First-principles data

r2SCAN+rVV10 with HSE06 band edges predicts that v_Hg in tetragonal BeHg3Te4 [I-42m] (2a site at x = 0, y = 0, z = 0, growth conditions giving the lowest defect formation energy) has a formation energy at the VBM for charge state +2 of 1.52 eV, a formation energy at the VBM for charge state 0 of 1.37 eV, a formation energy at the VBM for charge state -1 of 1.39 eV and a formation energy at the VBM for charge state -2 of 1.46 eV. r2SCAN+rVV10 with HSE06 band edges predicts that F_Cl in triclinic AuClO3Se [P-1] (2i site at (0.27, 0.2, 0.43), in equilibrium with the host's decomposition products) has a formation energy at the VBM for charge state 0 of 0.36 eV. r2SCAN with HSE06 band edges gives S_i in B1 magnesium monosulfide (in the growth environment that most promotes this defect) a formation energy at the VBM for charge state +2 of 1.25 eV, a formation energy at the VBM for charge state +1 of 1.51 eV, a formation energy at the VBM for charge state 0 of 2.46 eV, a formation energy at the VBM for charge state -1 of 7.23 eV and a formation energy at the VBM for charge state -2 of 11.05 eV. r2SCAN+rVV10 with HSE06 band edges gives v_Se in monoclinic Ba2Se4Si [P21/m] (Wyckoff 4f, x = 0.01, y = 0.51, z = 0.28, most favourable chemical potentials for this defect) (remark: further charges may be stable) a formation energy at the VBM for charge state +2 of -0.60 eV, a formation energy at the VBM for charge state +1 of 0.26 eV and a formation energy at the VBM for charge state 0 of 1.30 eV. r2SCAN with HSE06 band edges predicts that H_i in rhombohedral O12SeY6 [R-3] (in equilibrium with the host's decomposition products) has a formation energy at the VBM for charge state +1 of -0.93 eV, a formation energy at the VBM for charge state 0 of 1.96 eV and a formation energy at the VBM for charge state -1 of 4.04 eV. r2SCAN with HSE06 band edges predicts that Se_i in rock-salt magnesium selenide [Fm-3m] (in the growth environment that most promotes this defect) has a formation energy at the VBM for charge state +2 of 1.32 eV, a formation energy at the VBM for charge state +1 of 1.64 eV and a formation energy at the VBM for charge state 0 of 2.56 eV. r2SCAN with HSE06 band edges predicts that interstitial As in Al8SbAs7 [F-43m] (in the growth that favours it most) has a formation energy at the VBM for charge state 0 of 3.94 eV and a formation energy at the VBM for charge state -1 of 4.87 eV. r2SCAN with HSE06 band edges predicts that Mg on Tb's site in TbPO4 [I41/amd] (in the growth that favours it most) (remark: further charges may be stable) has a formation energy at the VBM for charge state 0 of 2.24 eV and a formation energy at the VBM for charge state -1 of 3.60 eV. r2SCAN with HSE06 band edges gives v_Si in orthorhombic Ba2N8Si5 [Pmn21] (2a site at x = 0, y = 0.6, z = 0.47, growth conditions giving the lowest defect formation energy) (remark: further charges may be stable) a formation energy at the VBM for charge state -4 of 15.70 eV. r2SCAN with HSE06 band edges gives Co_Si in 4H-carborundum [P63mc] (2b position, (x, y, z) = (1/3, 2/3, 0.25), growth chemical potentials giving the defect its lowest E_form) a formation energy at the VBM for charge state +1 of 2.52 eV, a formation energy at the VBM for charge state 0 of 3.84 eV, a formation energy at the VBM for charge state -1 of 5.57 eV and a formation energy at the VBM for charge state -2 of 7.79 eV. r2SCAN with HSE06 band edges gives S on B's site in Tl3BS3 [P21/m] (in the growth that favours it most) a formation energy at the VBM for charge state +3 of 0.85 eV, a formation energy at the VBM for charge state +1 of -0.14 eV, a formation energy at the VBM for charge state 0 of 0.92 eV and a formation energy at the VBM for charge state -1 of 1.69 eV. r2SCAN with HSE06 band edges predicts that Cl on O's site in InGeO3 [P-31m] (in the growth that favours it most) has a formation energy at the VBM for charge state +1 of -0.89 eV, a formation energy at the VBM for charge state 0 of 1.80 eV and a formation energy at the VBM for charge state -1 of 4.85 eV. r2SCAN with HSE06 band edges predicts that Tb at the Pt position in Ba2PtZrO6 [Fm-3m] (at the defect's most favorable μ limit) (remark: further charges may be stable) has a formation energy at the VBM for charge state -1 of 2.05 eV. r2SCAN+rVV10 with HSE06 band edges predicts that I_Te in tetragonal BeCd3Te4 [I-42m] (in the growth environment that most promotes this defect) has a formation energy at the VBM for charge state +1 of -0.49 eV and a formation energy at the VBM for charge state -1 of 3.40 eV. r2SCAN+rVV10 with HSE06 band edges predicts that H_i in chalcopyrite silver indium ditelluride (in the growth environment that most promotes this defect) has a formation energy at the VBM for charge state +1 of 1.19 eV and a formation energy at the VBM for charge state -1 of 2.69 eV. r2SCAN+rVV10 with HSE06 band edges gives Mn on Ge's site in Tl2GeSe3 [P-1] (in the growth that favours it most) a formation energy at the VBM for charge state -1 of 1.35 eV and a formation energy at the VBM for charge state -2 of 2.06 eV.